[DFT (r2SCAN)] NaRaTiNbO6 in F-43m: electron effective mass m* = 0.60 m0
[PBEsol+D3] CdSiO3 in P21/c, -1% uniaxial strain along [010]: electron effective mass m* = 0.37 m0
[DFT (PBEsol)] orthorhombic Cs3TaSe3Te in Cmc21: electron effective mass m* = 0.96 m0
[r2SCAN+rVV10] monoclinic C9H4Ag2N2O3 in C2/c: electron effective mass m* = 1.10 m0